Pr7BBr12 (R-3) was studied in r2SCAN+rVV10, where its E_hull equals 12 meV per atom, its DOS at the Fermi level equals 0.22 per eV per atom, its bare Sommerfeld coefficient equals 10.4 mJ/(mol K²), its ρ equals 5.02 g cm⁻³ and its net non-4f magnetic moment equals 2.07 μB per formula unit. orthorhombic Rb2MnO3 (#63) was studied in r2SCAN+U, where its constant-volume heat capacity at 50 K equals 40.2 J/(mol K), its constant-volume heat capacity at 100 K equals 73.8 J/(mol K), its constant-volume heat capacity at 200 K equals 107.4 J/(mol K), its constant-volume heat capacity at 298 K equals 124.8 J/(mol K), its constant-volume heat capacity at 600 K equals 142.2 J/(mol K) and its constant-volume heat capacity at 1000 K equals 147.0 J/(mol K).